{"formula": "alpha-INTi", "sg": "Pmmn", "xc": "r²SCAN+rVV10", "convex hull distance ΔE_hull [meV/atom]": 0.0, "cohesive energy Ec [eV atom⁻¹]": 5.11, "volumetric mass density [g/cm^3]": 5.02, "DFT+SOC formation energy [eV atom⁻¹]": -1.383}
{"formula": "AsMgNaTe₃", "sg": "P2₁/m", "xc": "r²SCAN+rVV10", "convex hull distance ΔE_hull [meV/atom]": 57, "cohesive energy Ec [eV atom⁻¹]": 2.84, "volumetric mass density [g/cm^3]": 4.66, "DFT+SOC formation energy [eV atom⁻¹]": -0.585}
{"formula": "Ba₂GaScTe₅", "sg": "Cmc2₁", "xc": "r²SCAN+rVV10", "convex hull distance ΔE_hull [meV/atom]": 6, "cohesive energy Ec [eV atom⁻¹]": 4.16, "volumetric mass density [g/cm^3]": 5.54, "DFT+SOC formation energy [eV atom⁻¹]": -1.466}
{"formula": "Br₈Cs₃Rb₃V", "sg": "R3̄m", "xc": "r²SCAN+U+rVV10", "convex hull distance ΔE_hull [meV/atom]": 72, "volumetric mass density [g/cm^3]": 3.43}
{"formula": "TlAuSe6", "sg": "P-1", "xc": "r²SCAN+rVV10", "convex hull distance ΔE_hull [meV/atom]": 82, "cohesive energy Ec [eV atom⁻¹]": 2.84, "volumetric mass density [g/cm^3]": 6.40, "DFT+SOC formation energy [eV atom⁻¹]": -0.022}
{"formula": "C₆H₄N₁₀S₂Zn", "sg": "C2/c", "xc": "r²SCAN+rVV10", "convex hull distance ΔE_hull [meV/atom]": 388, "cohesive energy Ec [eV atom⁻¹]": 4.65, "volumetric mass density [g/cm^3]": 1.99}
{"formula": "Cl₆MnPu", "sg": "C2/m", "xc": "r²SCAN+U+rVV10", "convex hull distance ΔE_hull [meV/atom]": 35, "volumetric mass density [g/cm^3]": 4.03, "DFT+SOC formation energy [eV atom⁻¹]": -1.880}
{"formula": "Cl₁₁Np₂Rb", "sg": "Ibam", "xc": "r²SCAN+U", "convex hull distance ΔE_hull [meV/atom]": 64, "volumetric mass density [g/cm^3]": 3.02}
{"formula": "Al₃H₂KO₁₂Si₃", "sg": "Cc", "measured": "Al3H2KO12Si3 (muscovite, C2/c): density = 2.7 g/cm³ (specific gravity)", "xc": "DFT-r2SCAN", "convex hull distance ΔE_hull [meV/atom]": 8, "cohesive energy Ec [eV atom⁻¹]": 5.90, "volumetric mass density [g/cm^3]": 2.82}
{"formula": "Li₄S₄Sb", "sg": "Cmcm", "xc": "DFT-r2SCAN", "convex hull distance ΔE_hull [meV/atom]": 86, "cohesive energy Ec [eV atom⁻¹]": 3.33, "volumetric mass density [g/cm^3]": 2.53, "DFT+SOC formation energy [eV atom⁻¹]": -1.034}
{"formula": "Ba₃CrHf₂O₉", "sg": "C2/m", "xc": "r²SCAN+U", "convex hull distance ΔE_hull [meV/atom]": 40, "volumetric mass density [g/cm^3]": 7.82, "DFT+SOC formation energy [eV atom⁻¹]": -3.340}
{"formula": "CuPuRbTe₃", "sg": "Cmcm", "xc": "r²SCAN+rVV10", "convex hull distance ΔE_hull [meV/atom]": 0.0, "cohesive energy Ec [eV atom⁻¹]": 3.70, "volumetric mass density [g/cm^3]": 6.54, "DFT+SOC formation energy [eV atom⁻¹]": -1.007}
{"formula": "cubic K₂O₁₂S₃Zn₂", "xc": "DFT-r2SCAN", "convex hull distance ΔE_hull [meV/atom]": 1, "cohesive energy Ec [eV atom⁻¹]": 4.26, "volumetric mass density [g/cm^3]": 3.38}
{"formula": "K5PtAuO2", "sg": "P4/mmm", "xc": "r²SCAN+rVV10", "convex hull distance ΔE_hull [meV/atom]": 86, "cohesive energy Ec [eV atom⁻¹]": 3.07, "volumetric mass density [g/cm^3]": 4.14, "DFT+SOC formation energy [eV atom⁻¹]": -0.796}
{"formula": "KNa₄O₅Sb", "sg": "C2/m", "xc": "DFT-r2SCAN", "convex hull distance ΔE_hull [meV/atom]": 53, "cohesive energy Ec [eV atom⁻¹]": 3.63, "volumetric mass density [g/cm^3]": 3.38, "DFT+SOC formation energy [eV atom⁻¹]": -1.638}
{"formula": "C₁₄H₉ClN₂O₂", "sg": "P2₁", "xc": "r²SCAN+rVV10", "convex hull distance ΔE_hull [meV/atom]": 320, "cohesive energy Ec [eV atom⁻¹]": 5.29, "volumetric mass density [g/cm^3]": 1.58}
{"formula": "AcLiN₄Zr₂", "sg": "Cmcm", "xc": "DFT-r2SCAN", "convex hull distance ΔE_hull [meV/atom]": 0.0, "cohesive energy Ec [eV atom⁻¹]": 6.09, "volumetric mass density [g/cm^3]": 7.52, "DFT+SOC formation energy [eV atom⁻¹]": -1.635}
{"formula": "H₅Na₂O₆Sb", "sg": "P1̄", "xc": "DFT-r2SCAN", "convex hull distance ΔE_hull [meV/atom]": 0.0, "cohesive energy Ec [eV atom⁻¹]": 3.80, "volumetric mass density [g/cm^3]": 3.40, "DFT+SOC formation energy [eV atom⁻¹]": -1.409}
{"formula": "K3PS4", "sg": "Pnma", "xc": "r²SCAN+rVV10", "convex hull distance ΔE_hull [meV/atom]": 0.0, "cohesive energy Ec [eV atom⁻¹]": 3.52, "volumetric mass density [g/cm^3]": 2.18}
{"formula": "CdLiPaS₄", "sg": "Imma", "xc": "DFT-r2SCAN", "convex hull distance ΔE_hull [meV/atom]": 31, "cohesive energy Ec [eV atom⁻¹]": 4.41, "volumetric mass density [g/cm^3]": 4.75, "DFT+SOC formation energy [eV atom⁻¹]": -1.443}
{"formula": "Br₆KPmSr", "sg": "P3̄1c", "xc": "r²SCAN+rVV10", "remark": "4f levels left out", "convex hull distance ΔE_hull [meV/atom]": 57, "volumetric mass density [g/cm^3]": 3.67}
{"formula": "KLuS₂", "sg": "P6₃/mmc", "xc": "r²SCAN+rVV10", "convex hull distance ΔE_hull [meV/atom]": 0.0, "cohesive energy Ec [eV atom⁻¹]": 5.07, "volumetric mass density [g/cm^3]": 4.75}
{"formula": "Cl₈K₂Pu₃", "sg": "C2/m", "xc": "r²SCAN+rVV10", "convex hull distance ΔE_hull [meV/atom]": 65, "cohesive energy Ec [eV atom⁻¹]": 4.06, "volumetric mass density [g/cm^3]": 4.60, "DFT+SOC formation energy [eV atom⁻¹]": -2.208}
{"formula": "Rb₃S₆SmTm₂", "sg": "C2/m", "xc": "r²SCAN+rVV10", "remark": "4f levels left out", "convex hull distance ΔE_hull [meV/atom]": 3, "volumetric mass density [g/cm^3]": 4.85}
{"formula": "Ba₆FGe₂", "sg": "P2₁/c", "xc": "DFT-r2SCAN", "convex hull distance ΔE_hull [meV/atom]": 87, "cohesive energy Ec [eV atom⁻¹]": 3.35, "volumetric mass density [g/cm^3]": 4.63}
{"formula": "CsMoO₆Sb", "sg": "Ima2", "xc": "DFT-r2SCAN", "convex hull distance ΔE_hull [meV/atom]": 0.0, "cohesive energy Ec [eV atom⁻¹]": 4.87, "volumetric mass density [g/cm^3]": 5.36, "DFT+SOC formation energy [eV atom⁻¹]": -1.985}
{"formula": "Cl₆InTl₅", "sg": "C2/m", "xc": "r²SCAN+rVV10", "convex hull distance ΔE_hull [meV/atom]": 55, "cohesive energy Ec [eV atom⁻¹]": 2.99, "volumetric mass density [g/cm^3]": 5.82, "DFT+SOC formation energy [eV atom⁻¹]": -1.057}
{"formula": "KO₆ScSe₂", "sg": "P6₃mc", "xc": "DFT-r2SCAN", "convex hull distance ΔE_hull [meV/atom]": 0.0, "cohesive energy Ec [eV atom⁻¹]": 4.59, "volumetric mass density [g/cm^3]": 3.53}
{"formula": "H₆K₄Ru", "sg": "R3̄c", "xc": "DFT-r2SCAN", "convex hull distance ΔE_hull [meV/atom]": 17, "cohesive energy Ec [eV atom⁻¹]": 2.44, "volumetric mass density [g/cm^3]": 2.29}
{"formula": "C₁₁H₂₄N₂O₄", "sg": "P1", "xc": "r²SCAN+rVV10", "convex hull distance ΔE_hull [meV/atom]": 65, "cohesive energy Ec [eV atom⁻¹]": 4.35, "volumetric mass density [g/cm^3]": 1.31}
{"formula": "Na₃NpO₆Sr₂", "sg": "C2/m", "xc": "DFT-r2SCAN", "convex hull distance ΔE_hull [meV/atom]": 17, "cohesive energy Ec [eV atom⁻¹]": 5.02, "volumetric mass density [g/cm^3]": 5.26, "DFT+SOC formation energy [eV atom⁻¹]": -2.684}
{"formula": "C₁₁H₁₇NO₂", "sg": "P2₁", "xc": "r²SCAN+rVV10", "convex hull distance ΔE_hull [meV/atom]": 129, "cohesive energy Ec [eV atom⁻¹]": 4.59, "volumetric mass density [g/cm^3]": 1.29}